Calculated properties

When CoNiZnO<sub>4</sub> (Imma) is calculated with PET-OMat-S (machine-learned potential), the unit cell volume is 282.7 Å³ and the number of atoms in the cell is 28.
When SnSi<sub>3</sub>Sb<sub>4</sub>S<sub>4</sub> (P1) is calculated with rev-vdW-DF2, the unit cell volume is 325.4 Å³, the number of formula units Z is 1 and the volume per atom is 27.12 Å³.
We ran PBEsol on NiPdPt<sub>2</sub>Bi<sub>4</sub> (P2/m) and found that its unit cell volume is 172.8 Å³ and its number of atoms in the cell is 8.
When Re<sub>3</sub>As<sub>7</sub> (Im-3m) is calculated with r²SCAN, the conventional cell volume (Z = 4) is 680.0 Å³.
We ran r²SCAN on Cd<sub>5</sub>HgS<sub>3</sub>Se<sub>3</sub> (Cm) and found that its volume of the unit cell (24 atoms) is 654.6 Å³.
We ran r²SCAN on Mg<sub>2</sub>ZnAl (P6<sub>3</sub>/mmc) and found that its unit cell volume is 151.2 Å³, its number of formula units Z is 2 and its volume per atom is 18.90 Å³.
When BiAlO<sub>3</sub> (R3m) is calculated with PBE, the volume of the unit cell (hexagonal axes, Z = 3) is 172.2 Å³.
When NaPd<sub>3</sub>Si<sub>2</sub> (Imma) is calculated with r²SCAN, the unit cell volume (24 atoms) is 394.3 Å³ and the volume per atom is 16.43 Å³.